Calculated properties

r2SCAN+rVV10 run on Hf2TaS3Te3 [P3m1] finished: volume of the conventional unit cell (9 atoms) = 226.1 Å³
GGA-PBEsol run on La5N4Sb [C2/m, no. 12] finished: volume of the conventional unit cell = 438.8 Å³, number of formula units Z = 2
r2SCAN+rVV10 run on OsCd8Hg3Se12 [P1, no. 1] finished: volume of the conventional unit cell = 671.8 Å³, number of formula units Z = 1
r²SCAN run on PtCa2Si [P21/m, no. 11] finished: conventional cell volume (Z = 2) = 196.5 Å³
HSE run on Ba2LaRuO6 [R-3] (remark: not the ground state) finished: volume of the conventional unit cell (hexagonal axes) = 465.7 Å³, number of atoms in the cell = 30
MACE-MPA-0+D3(BJ) (machine-learned potential) run on LaYO2I2 [Imma] finished: volume of the unit cell (24 atoms) = 593.0 Å³, volume per atom = 24.71 Å³
GFN1-xTB (tight binding) run on InGa2N3 [P3m1] finished: unit cell volume (12 atoms) = 171.1 Å³
r2SCAN+rVV10 run on RbFe2Cl2F5 [I4/mmm] finished: volume of the unit cell (Z = 2) = 343.8 Å³